Calculated properties

BePbN2 (I-42d) by HSE06 → V/N 11.7 Å³ per atom